First-principles data

Pt1 Ta4 Zr9 in #194 was studied in r2SCAN, where its interband ε2 (0.5 eV) equals 109, its interband ε2 (0.75 eV) equals 73, its interband ε2 (1 eV) equals 61, its interband ε2 (1.25 eV) equals 43, its interband ε2 (1.5 eV) equals 29 and its interband ε2 (2 eV) equals 20.

Within r2SCAN, the (211) surface of Sc2WAl3 in P4332 is found to have a surface energy of 1.67 J/m².

A nanosheet of S4 Se2 Ti1 Zr2 in #8 (1-layer slab) was studied in rVV10 (remark: doubtful), where its mean electron effective mass equals 0.57 electron masses.

ordered CdSn₀.₅Ge₀.₅P₂ in #82 (biaxial ε_∥ = +1.2%, (100) plane) was studied in HSE06, where its theoretical band gap equals 1.36 eV.

Within PBEsol, Ca1 K1 Sb1 in #194 is found to have an elastic constant C13 of 17.76 GPa, an elastic constant C33 of 38.20 GPa, an elastic constant C44 of 24.94 GPa, a Poisson's ratio (Hill average) of 0.220, a longitudinal speed of sound in a polycrystal of 3.975 km/s and a transverse speed of sound in a polycrystal of 2.382 km/s.

Within r2SCAN+U, F5 Mo1 Tl2 in #15 is found to have a distance to the next valence band of its spin of 0.15 eV.

Within LDA, ordered TaWSe₃.₅Te₀.₅ in #6 (remark: doubtful: it includes the strain energy of another functional's geometry) is found to have a formation energy of -0.58 eV per atom.

Within r2SCAN+SOC, p-type conduction in O7 P2 Si1 in #14 is found to have a Seebeck coefficient at 900 K (doping 1e+18 per cm³) of 776 μV/K, a Seebeck coefficient at 900 K (doping 1e+19 per cm³) of 578 μV/K, a Seebeck coefficient at 900 K (doping 1e+20 per cm³) of 380 μV/K and a Seebeck coefficient at 900 K (doping 1e+21 per cm³) of 188 μV/K.

Hg1 Lu1 Pb1 in #194 was studied in PBEsol+U, where its density of states within about 0.2 eV of the Fermi level equals 0.343 states/eV per atom.

NaMo3Se3 in P63/m was studied in r2SCAN, where its nearest neighbours (Mo–Se) equals 2.63 Å and its nearest neighbours (Na–Se) equals 3.24 Å.

Within r2SCAN+rVV10, CrTeSe4 in C2/m (at 600 K) is found to have a lattice thermal conductivity of 4.1 W/(m K), an isotopically pure lattice thermal conductivity of 4.2 W/(m K), a lattice thermal conductivity in 100 nm grains of 3.0 W/(m K), a lattice thermal diffusivity of 2.4 mm²/s, an isochoric heat capacity of 1.69 MJ/(m³ K) and a heat capacity weighted anharmonic linewidth percent of frequency of 2.3.

Within r2SCAN+U, Fe4 O11 Sr4 in #65 is found to have a theoretical least direct gap of 1.02 eV.

Al1 N3 Zr4 in #221 was studied in MACE-MPA-0 (machine-learned potential), where its lowest optical phonon at the zone centre (negative if imaginary) equals 57.00 cm⁻¹.

Ge3 Mg1 Ni4 Sr2 in #115 was studied in r2SCAN, where its interband ε2 (0.5 eV) equals 72, its interband ε2 (0.75 eV) equals 36, its interband ε2 (1 eV) equals 26, its interband ε2 (1.25 eV) equals 19, its interband ε2 (1.5 eV) equals 18 and its interband ε2 (2 eV) equals 12.

Within r2SCAN+U, SrCo2(PO4)2 in P-1 is found to have a nearest neighbours (P–O) of 1.51 Å, a nearest neighbours (Co–O) of 1.94 Å and a nearest neighbours (Sr–O) of 2.53 Å.

Within r2SCAN, Cl6 Mg1 Rb1 Sb1 in #149 (in the unit cell of RbMgSbBr₆) is found to have a lowest optical phonon at the zone centre (negative if imaginary) of 19.44 cm⁻¹, a mean electronic relative permittivity of 2.622, a long-wavelength refractive index (mean over directions) of 1.619 and a birefringence (extraordinary less ordinary index) of -0.167.